Computed values

formula, symmetry, theory, result
CaBi₄O₉, #36, r2SCAN, unit-cell volume 813.7 Å³; number of atoms in the cell 56
potassium hexafluorotantalate, #225, PBEsol, volume of the unit cell (Z = 4) 749.7 Å³
Ca₂CuNiSi₄, #44, HSE06, unit cell volume (32 atoms) 572.8 Å³
LuScIn₄S₈, #12, r2SCAN, unit cell volume 669.8 Å³; number of atoms in the cell 28; volume per atom 23.92 Å³
Al3GaP4, P-43m, PBEsol+D3(BJ), conventional cell volume 160.9 Å³; number of formula units Z 1; volume per atom 20.12 Å³
Ta₂Ir₅RuSi₄, #139, HISS, volume of the conventional unit cell 323.6 Å³; number of formula units Z 2
monoclinic lanthanum dititanate, -, r2SCANh, unit cell volume 556.6 Å³; number of formula units Z 4; volume per atom 12.65 Å³
Y3Ag, P4/mmm, PBEsol, volume of the unit cell (Z = 1) 108.9 Å³; volume per atom 27.22 Å³
CaCrAl₁₁, #12, r2SCAN, volume of the unit cell (Z = 2) 443.0 Å³
B1 tantalum carbide, -, r2SCAN, volume of the unit cell 89.02 Å³; number of formula units Z 4; volume per atom 11.13 Å³
vacancy-ordered double perovskite Rb2SnCl6, Fm-3m, r2SCAN, cell volume (Z = 4) 1047 Å³; volume per atom 29.10 Å³
Rb₂Al₂P₂O, #12, r2SCAN, volume of the conventional unit cell 316.7 Å³; number of atoms in the cell 14
Y2HfB6, R-3m, PET-OMAD-S (machine-learned potential), unit cell volume (hexagonal axes) 298.5 Å³; number of atoms in the cell 27
WRu₃Ge₂, #123, PET-OMat-S (machine-learned potential), volume of the conventional unit cell (6 atoms) 85.54 Å³
rock-salt hafnium nitride, #225, r2SCAN, volume of the conventional unit cell (8 atoms) 91.81 Å³
LiSnN, P63mc, SevenNet-l3i5 (machine-learned potential), unit-cell volume 91.95 Å³; number of formula units Z 2; volume per atom 15.33 Å³